DFT results

Crystal & Symmetry & Theory & Remark & Result \\
\hline
AuNaCs$_{2}$Br$_{6}$ & I4/mmm & r2SCAN+rVV10 & - & nearest neighbours (Au–Br) 2.45 Å; nearest neighbours (Na–Br) 2.71 Å; nearest neighbours (Cs–Br) 3.80 Å \\
TiMgCsBr$_{6}$ & C2 & r2SCAN+U+rVV10 shifted to the HSE06 gap & - & refractive index at long wavelengths 1.77; electronic permittivity 3.12; refractive index at 589 nm 1.82; birefringence at long wavelengths 0.019; birefringence at 589 nm 0.026; onset of direct absorption at 1 per μm 3.79 eV \\
Al$_{6}$GaAuLa$_{2}$ & P4mm & r2SCAN & - & states at the Fermi level 0.25 per eV per atom \\
Al$_{2}$Ru$_{3}$Mn & P4/mmm & PBEsol+DMFT & not the ground state & largest lasting moment of a d shell in the paramagnet 2.584 μB; largest instantaneous moment of a d shell 2.996 μB \\